DFT-LDA run on rhombohedral FeLaO3, -1% uniaxial strain along [11-20] finished: total magnetic moment per atom = 0.8 μ_B/atom; vs experiment: unstrained FeLaO3 (orthorhombic perovskite, Pnma): saturation moment per atom 0.0088 μB (single crystal, in a saturating field, weak ferromagnetic moment of canted antiferromagnet, bulk)
r2SCAN+rVV10 run on orthorhombic Ru2LaSi (No. 62) finished: total magnetic moment per atom = 0.0 μ_B/atom